First-principles data

Within GGA-PBE, monoclinic KSbP2S6 (P21, no. 4) is found to have a mass density of 2.56 g cm⁻³, a formation energy with respect to competing phases of -17 meV atom⁻¹ and a cohesive energy (E_coh) of 3.38 eV per atom.

Within r²SCAN, tetragonal LaPbO2Cl (I4mm, no. 107) is found to have an atomic volume of 21.1 Å³ per atom.